{"formula": "rock-salt ScAs", "sg": "Fm-3m", "xc": "r²SCAN", "magnetic moment [μB per formula unit]": 0.00}
{"formula": "monoclinic LiSbS2", "sg": "C2/c, no. 15", "xc": "r²SCAN", "total magnetic moment [μB/formula unit]": 0.00}
{"formula": "Co2NiPd", "sg": "Pmm2", "xc": "TASK", "remark": "another spin order may be lower", "magnetic moment [μB per formula unit]": 5.04}
{"formula": "orthorhombic NiScAlS4", "sg": "Cmc2_1, no. 36", "xc": "r²SCAN+rVV10", "total spin moment [μB/formula unit]": 0.00}
{"formula": "cubic PtCo2", "sg": "Fd-3m, no. 227", "xc": "PBEsol+SOC", "remark": "another spin order may be lower", "total spin moment [μB per formula unit]": 3.83}
{"formula": "C15 Laves phase BaPt2", "xc": "GGA-PBE", "magnetic moment [μB/formula unit]": 0.00}
{"formula": "Y4Ti3NiO12", "sg": "P-1", "xc": "r²SCAN+rVV10", "remark": "not the ground state", "total magnetic moment per formula unit [μB]": 3.02}
{"formula": "Lu5MgAl5SiO18", "sg": "P21", "xc": "r²SCAN", "magnetic moment [μB per formula unit]": 0.00}
{"formula": "rhombohedral BaMg2Ni9", "sg": "R-3m, no. 166", "xc": "r²SCAN", "net magnetic moment [μB/formula unit]": 3.77}
{"formula": "monoclinic K2OsI6", "sg": "P2_1/c, no. 14", "xc": "GGA-PBE", "magnetic moment per formula unit [μB]": 2.00}
{"formula": "tetragonal Ba2InUO6", "sg": "I4/m, no. 87", "xc": "r²SCAN+U", "total spin moment [μB per formula unit]": 0.00}
{"formula": "ScCuAsBr", "sg": "P-3m1", "xc": "r²SCAN", "total spin moment [μB/formula unit]": 0.00}
{"formula": "hexagonal Ti2GaN", "sg": "P6_3/mmc, no. 194", "xc": "GGA-PBEsol", "net moment per formula unit [μB]": 0.00}
{"formula": "cubic TiAuIn", "sg": "F-43m, no. 216", "xc": "r²SCAN", "net moment [μB per formula unit]": 0.00}
{"formula": "ScHf5N4", "sg": "C2/m", "xc": "r²SCAN+rVV10", "magnetic moment [μB per formula unit]": 0.00}
{"formula": "monoclinic UNb3", "sg": "P2_1/m, no. 11", "xc": "r²SCAN", "remark": "the magnetic order is undecided", "total spin moment per formula unit [μB]": 0.2}
{"formula": "tetragonal TiMoAl6", "sg": "P4/mmm, no. 123", "xc": "r²SCAN", "total magnetic moment [μB per formula unit]": 0.00}
{"formula": "Ta2ReS4Se2", "sg": "P3m1", "xc": "r²SCAN+D3(BJ)", "remark": "doubtful; another spin order may be lower", "magnetic moment [μB/formula unit]": 1.23}
{"formula": "monoclinic Cu12Zn6Ge5PoSe24", "sg": "C2, no. 5", "xc": "HSE", "magnetic moment [μB/formula unit]": 0.00}
{"formula": "PtGeTe3", "sg": "R3m", "xc": "r²SCAN+rVV10", "magnetic moment per formula unit [μB]": 0.00}
{"formula": "monoclinic AgPS3", "sg": "C2/m, no. 12", "xc": "HSEsol", "magnetic moment [μB/formula unit]": 0.00}
{"formula": "trigonal CaSn2As2", "sg": "P-3m1, no. 164", "xc": "HSE", "net moment per formula unit [μB]": 0.00}
{"formula": "orthorhombic K3Sr16Sm5As2S22", "sg": "Immm, no. 71", "xc": "r²SCAN+rVV10", "remark": "4f moments left out", "net moment [μB/formula unit]": 0.00}
{"formula": "KLuBr4", "sg": "P2/c", "xc": "r²SCAN", "net magnetic moment [μB per formula unit]": 0.00}